Calculated properties

Formula; Space group; System; Method; Remark; Result; expt.
TlS (thallium sulfide); R-3m; -; HSE; -; calculated energy gap including spin-orbit interaction 0.00 eV; optical gap 1.0 eV (α-NaFeO2 type, normal conditions, approximate, optical absorption)
Mn2Ta2O7; C2/m; -; r2SCAN+U shifted to the HSE06 gap; -; "E_onset (direct absorption, α = 1/μm) 4.32 eV; calculated excess of the optical onset over the energy gap 0.13 eV; E_onset (direct absorption, α = 10/μm) 4.41 eV; optical absorption coefficient for vertical transitions at a wavelength of 589 nm 0.00 per μm; maximum theoretical PV efficiency for a 0.5-micrometer-thick absorber (direct absorption only) 0.0 %"; -
Mg5AgIn2; Imm2; -; r²SCAN; -; product of resistivity and electron mean free path along the least favourable axis 17.0 ×10⁻¹⁶ Ω m²; -
Al3PSb2; P3m1; neutral Sb monovacancy (site 2 of 4), calculated in a cell of 36 atoms; r²SCAN; -; "avg. 1NN radial relaxation around the defect (+ outward, − inward) -0.463 angstrom; maximum displacement of a host atom from its unrelaxed position 0.705 angstrom"; -
Mg-Ag-Zn compound MgAg3Zn4; Immm; (114) surface plane, terminated by MgAg3Zn4 over MgAg3Zn4; r²SCAN; -; vacuum work function 4.44 eV; -
Ca5SnS6 (calcium tin sulfide); C2/m; -; r²SCAN; -; "Vzz at the Sn nucleus 0.41 ×10²¹ V/m²; Sn-site field-gradient asymmetry parameter 0.01"; -
Rb2CuCoCl6 (rubidium copper cobalt chloride); C2/m; -; r2SCAN+U; -; "electron effective mass for density of states calculations 5.6 m₀; conduction-band effective DOS at 300 K 3.3e+20 cm^-3; energy of the next same-spin conduction band above the lowest conduction band 3.81 eV; energy offset to the CBM of the other spin channel 1.68 eV; effective hole mass 1.0 m₀; density of states effective mass of holes 1.3 m₀"; -
Ru2OBr8; C2/m; -; r2SCAN+rVV10 shifted to the HSE06 gap; -; "calculated excess of the optical onset over the energy gap 0.21 eV; E_onset (direct absorption, α = 10/μm) 1.06 eV; maximum theoretical PV efficiency for a 0.5-micrometer-thick absorber (direct absorption only) 22.9 %"; -
SrPbF4 (strontium lead fluoride); P4/mmm; -; r²SCAN; -; "⟨V_Bader⟩(Sr) 16.6 Å^3; ⟨V_Bader⟩(Pb) 20.8 Å^3; ⟨V_Bader⟩(F) 15.4 Å^3"; -
CrKCl2F; P4/mmm; -; r2SCAN+U; -; "F 2p electron count per atom (filled states) 5.7; barycentre of the filled part of the F 2p band referenced to the Fermi energy -6.96 eV"; -
CuBaSF; P4/nmm; Cu-site Mg, under the most favorable growth conditions for the defect; r2SCAN with HSE06 band edges; -; defect formation enthalpy with the Fermi energy at midgap 1.85 eV; -
AgY2Sc; P4/mmm; -; GGA-PBEsol; -; wavenumber of the lowest-lying optical phonon at the Brillouin zone centre (negative if imaginary) 91.55 cm-1; -
Ra2MgUO6 (radium magnesium uranium oxide); Fm-3m; -; r2SCAN shifted to the HSE06 gap + SOC; -; "long-wavelength refractive index 2.00; electronic part of the relative permittivity (εel) 4.00; n(589 nm) 2.04; νd 33; E_onset (direct absorption, α = 1/μm) 3.83 eV; calculated excess of the optical onset over the energy gap 0.31 eV"; -
Na2PdSe2; Cmc21; at 300 K; r²SCAN; -; "a-axis phonon thermal conductivity κph 3.5 W/m-K; κ_lat (b axis) 0.81 W/m-K; lattice thermal conductivity κl in the c direction 0.68 W/m-K"; -
CdHg6S7 (cadmium mercury sulfide); R3m; -; GGA-PBEsol; -; "elastic stiffness constant C44 13.80 GPa; Poisson's ratio (Voigt–Reuss–Hill average) 0.379; isotropic aggregate VP 3.364 km/s; transverse wave speed cT in a polycrystalline solid 1.487 km/s; elastic-constant Debye temperature TD 170.3 K"; -
SnBa2CsS4Cl; I4/mcm; -; r2SCAN+rVV10; -; "298 K rms displacement ⟨u_c²⟩^(1/2) of cesium atoms 0.125 angstrom; rms vibrational amplitude of cesium in a direction perpendicular to c at 298 K 0.135 angstrom; 298 K rms displacement ⟨u_c²⟩^(1/2) of barium atoms 0.108 angstrom; rms vibrational amplitude of barium in a direction perpendicular to c at 298 K 0.108 angstrom; 298 K rms displacement ⟨u_c²⟩^(1/2) of tin atoms 0.078 angstrom; rms vibrational amplitude of tin in a direction perpendicular to c at 298 K 0.104 angstrom"; -
Zr4SiGe3Te2Se2; Fmm2; -; MACE-MPA-0 (machine-learned potential); doubtful: it relaxed to a cell whose proportions differ from the given one's by over 8%; "Hill-averaged shear modulus GH 74.18 GPa; E_VRH 178.8 GPa; maximum zone-centre phonon frequency ω_max of the modelled cell 253.6 cm-1; mixing energy relative to Zr2Si2TeSe and Zr2Ge2TeSe in the P4mm structure 3.444 meV per atom; Poisson's ratio (Voigt–Reuss–Hill average) 0.205; isotropic aggregate VP 5.351 km/s"; -
Y-Ir-Au compound Y2IrAu; P4/mmm; -; r²SCAN; -; "hyperbolic bandwidth 0.00 eV; average interband ε₂ between 800 and 2500 nm 16"; -
chalcopyrite ZnSiP2; I-42d; -; HSE; -; "calculated minimum direct band gap 2.00 eV; ρ 3.38 g/cm³; formation energy with respect to competing phases -146 meV per atom"; smallest direct gap 3.03 eV (80 K, thermoreflection), density 3.391 g/cm³ (chalcopyrite, X-ray)
CuMg7O8 (copper magnesium oxide); P4/mmm; -; r²SCAN; -; E_f -2.67 eV/atom; -
La2CuGaSe5 (lanthanum copper gallium selenide); Cmc2_1; -; r2SCAN+rVV10; -; "La 5d electron count per atom (filled states) 1.8; La 4f electron count per atom (filled states) 0.2; barycentre of the filled part of the La 4f band referenced to the valence band edge Ev -1.65 eV; Cu 3d electron count per atom (filled states) 9.7; barycentre of the filled part of the Cu 3d band referenced to the valence band edge Ev -1.85 eV; Ga 4s electron count per atom (filled states) 1.0"; -
ordered YGa0.5Al1.5; Pmm2; -; r²SCAN; -; product of resistivity and electron mean free path along the least favourable axis 20.4 ×10⁻¹⁶ Ω m²; -
GaZr3N2; P63/mmc; -; r²SCAN; -; "intraband plasma frequency Ωp 3.0 eV; root-mean-square Fermi velocity 0.33 ×10⁶ m/s; N(EF) for both spins 0.48 per eV per atom; electron–phonon coupling constant λ 0.62; transport electron-phonon coupling constant 0.64; λtr-weighted median phonon energy 24 meV"; -
Sn2Ag3Ge3P6; I-43m; -; r²SCAN; -; r²SCAN bandgap excluding SOC 0.33 eV; -
double-layer Mn(OH)2; -; -; r2SCAN+rVV10; -; "work of separation W_sep 0.578 J m⁻²; tangential interface stiffness (Kt) 58.3 GPa/nm; vertical distance between the layers' facing surface atoms 0.523 angstrom"; -
YBiO3; Pnma; at 600 K; r²SCAN; -; "frequency at which the normalised accumulated lattice thermal conductivity for 100 nm crystallites reaches 50% 63 cm-1; frequency at which the normalised accumulated lattice thermal conductivity for 100 nm crystallites reaches 90% 207 cm-1"; -
Zr2NiSi (zirconium nickel silicide); P2_1/m; -; r²SCAN; -; "hyperbolic bandwidth 0.00 eV; average interband ε₂ between 800 and 2500 nm 35"; -
CuZn3Te4 (copper zinc telluride); P-43m; -2% biaxial strain parallel to (110); GGA-PBEsol; -; calculated energy band gap 0.00 eV; -
InGeS3; P-31m; -; r2SCAN+rVV10; -; calculated Eg (direct) 2.131 eV; -
Cs2Na2HfS4 (cesium sodium hafnium sulfide); C222; -; GGA-PBEsol; -; hole conductivity effective mass (directional harmonic mean) 1.701 m₀; -
Lu2EuPo4; P2/m; -; r2SCAN+rVV10; -; "intraband plasma frequency 0.32 eV; rms band velocity at the Fermi level 1.99 ×10⁵ m/s; smallest intraband plasma frequency 0.14 eV; largest intraband plasma frequency 0.39 eV; ρλ along the most favorable axis 910 ×10⁻¹⁶ Ω m²; spin polarization of the current 100 %"; -
Au-Pd-Ga compound Au2PdGa; Fmmm; -; r²SCAN; -; DOS(EF) 0.31 per eV per atom; -